Computed values

DFT (r2SCAN) gives trigonal CdLaNpO6 (space group No. 163) an energy above the hull (EAH) of 77 meV/atom, an E_coh of 5.59 eV/atom, a density of 6.90 g/cm3 and a formation energy per atom including spin-orbit coupling of -2.704 eV/atom.
r²SCAN+rVV10 gives Rb2AuGaCl6 (space group P1) an energy above the hull (EAH) of 48 meV/atom, an E_coh of 3.22 eV/atom, a density of 3.60 g/cm3 and a formation energy per atom including spin-orbit coupling of -1.572 eV/atom.
r²SCAN+U+rVV10 predicts that trigonal CrI6Sc (space group No. 162) has an energy above the hull (EAH) of 40 meV/atom, a density of 4.77 g/cm3 and a formation energy per atom including spin-orbit coupling of -0.947 eV/atom.
r²SCAN+rVV10 gives rhombohedral Ac2I2Pb (space group No. 166) an energy above the hull (EAH) of 0.0 meV/atom, an E_coh of 4.10 eV/atom, a density of 6.86 g/cm3 and a formation energy per atom including spin-orbit coupling of -1.372 eV/atom.
r²SCAN+U gives rhombohedral B3Ba3O9V (space group No. 148) an energy above the hull (EAH) of 0.0 meV/atom and a density of 4.98 g/cm3.
DFT (r2SCAN) gives trigonal As2LaLiZn (space group No. 156) an energy above the hull (EAH) of 20 meV/atom, an E_coh of 3.64 eV/atom and a density of 5.41 g/cm3.
r²SCAN+rVV10 gives triclinic GaSe2Te (space group No. 1) an energy above the hull (EAH) of 99 meV/atom, an E_coh of 3.08 eV/atom, a density of 4.95 g/cm3 and a formation energy per atom including spin-orbit coupling of -0.345 eV/atom.
r²SCAN+U+rVV10 gives triclinic Ag6Cl12Cu (space group No. 2) an energy above the hull (EAH) of 30 meV/atom and a density of 4.28 g/cm3.
r²SCAN+rVV10 predicts that monoclinic CsKPbSe2 (space group No. 12) has an energy above the hull (EAH) of 89 meV/atom, an E_coh of 3.05 eV/atom, a density of 4.57 g/cm3 and a formation energy per atom including spin-orbit coupling of -0.990 eV/atom.
r²SCAN+rVV10 predicts that orthorhombic HgNdRbTe3 (space group No. 63) (remark: 4f levels left out) has an energy above the hull (EAH) of 0.0 meV/atom, a density of 6.24 g/cm3 and a formation energy per atom including spin-orbit coupling of -1.173 eV/atom.
r²SCAN+U gives monoclinic F5SrV (space group No. 14) an energy above the hull (EAH) of 0.0 meV/atom and a density of 4.14 g/cm3.
r²SCAN+rVV10 gives rhombohedral Br6CaCs4 (space group No. 167) an energy above the hull (EAH) of 2 meV/atom, an E_coh of 3.44 eV/atom and a density of 3.86 g/cm3.
r²SCAN+rVV10 gives orthorhombic Cl4InK3 (space group No. 65) an energy above the hull (EAH) of 41 meV/atom, an E_coh of 3.28 eV/atom and a density of 2.53 g/cm3.
r²SCAN+U gives Rb2FeCrF6 (space group I4/mmm) an energy above the hull (EAH) of 49 meV/atom and a density of 4.32 g/cm3.
r²SCAN+rVV10 gives orthorhombic Cd2Cl5Rb (space group No. 63) an energy above the hull (EAH) of 31 meV/atom, an E_coh of 2.90 eV/atom and a density of 3.84 g/cm3.
DFT (r2SCAN) predicts that triclinic ClO4RuSr (space group No. 2) has an energy above the hull (EAH) of 84 meV/atom, an E_coh of 4.57 eV/atom and a density of 3.60 g/cm3.
r²SCAN+rVV10 gives C13H9I4N (space group P-1) an energy above the hull (EAH) of 192 meV/atom, an E_coh of 4.87 eV/atom, a density of 2.90 g/cm3 and a formation energy per atom including spin-orbit coupling of 0.020 eV/atom.
r²SCAN+rVV10 predicts that triclinic C30H24N4 (space group No. 2) has an energy above the hull (EAH) of 177 meV/atom, an E_coh of 5.27 eV/atom and a density of 1.33 g/cm3.
r²SCAN+rVV10 predicts that orthorhombic BCsNa2S2Se (space group No. 59) has an energy above the hull (EAH) of 8 meV/atom, an E_coh of 3.72 eV/atom and a density of 3.07 g/cm3.
r²SCAN+rVV10 gives triclinic C15H15I2NO4S2 (space group No. 2) an energy above the hull (EAH) of 325 meV/atom, an E_coh of 4.62 eV/atom, a density of 2.27 g/cm3 and a formation energy per atom including spin-orbit coupling of -0.110 eV/atom.
r²SCAN+U predicts that tetragonal AcCu2La3O8 (space group No. 99) has an energy above the hull (EAH) of 12 meV/atom, a density of 7.24 g/cm3 and a formation energy per atom including spin-orbit coupling of -2.924 eV/atom.
DFT (r2SCAN) predicts that monoclinic BaO3Pd (space group No. 12) has an energy above the hull (EAH) of 26 meV/atom, an E_coh of 4.57 eV/atom and a density of 6.79 g/cm3.
r²SCAN+U+rVV10 predicts that orthorhombic AgBr5MnNa2 (space group No. 36) has an energy above the hull (EAH) of 62 meV/atom and a density of 4.27 g/cm3.
r²SCAN+rVV10 gives orthorhombic GaLiRb2Sb2 (space group No. 72) an energy above the hull (EAH) of 0.0 meV/atom, an E_coh of 2.59 eV/atom, a density of 4.28 g/cm3 and a formation energy per atom including spin-orbit coupling of -0.603 eV/atom.
r²SCAN+rVV10 predicts that monoclinic O6Pt2Rh (space group No. 12) has an energy above the hull (EAH) of 129 meV/atom, an E_coh of 4.56 eV/atom, a density of 9.34 g/cm3 and a formation energy per atom including spin-orbit coupling of -0.673 eV/atom.
DFT (r2SCAN) gives monoclinic AuCd2Na3O6 (space group No. 12) an energy above the hull (EAH) of 0.0 meV/atom, an E_coh of 3.33 eV/atom, a density of 6.50 g/cm3 and a formation energy per atom including spin-orbit coupling of -1.188 eV/atom.
DFT (r2SCAN) predicts that trigonal O8Rb3Te2Tl (space group No. 164) has an energy above the hull (EAH) of 36 meV/atom, an E_coh of 3.61 eV/atom, a density of 4.79 g/cm3 and a formation energy per atom including spin-orbit coupling of -1.332 eV/atom.
r²SCAN+U predicts that orthorhombic CuHO5SrV (space group No. 19) has an energy above the hull (EAH) of 0.0 meV/atom and a density of 4.39 g/cm3.
r²SCAN+rVV10 predicts that rhombohedral Ca8Sb6Sr (space group No. 148) has an energy above the hull (EAH) of 25 meV/atom, an E_coh of 3.63 eV/atom, a density of 3.67 g/cm3 and a formation energy per atom including spin-orbit coupling of -1.201 eV/atom.
r²SCAN+U predicts that monoclinic F2OV (space group No. 5) has an energy above the hull (EAH) of 21 meV/atom and a density of 3.49 g/cm3. In the lab, F2OV (phase not stated) shows a density of 3.396 g/cm³ (293 K, pycnometry).
DFT (r2SCAN) predicts that tetragonal ordered CuGa0.5Al0.5S2 (space group No. 121) has an energy above the hull (EAH) of 13 meV/atom, an E_coh of 4.08 eV/atom and a density of 3.96 g/cm3.
r²SCAN+rVV10 predicts that monoclinic Ag2Te3Zr (space group No. 12) has an energy above the hull (EAH) of 7 meV/atom, an E_coh of 3.87 eV/atom, a density of 6.87 g/cm3 and a formation energy per atom including spin-orbit coupling of -0.556 eV/atom.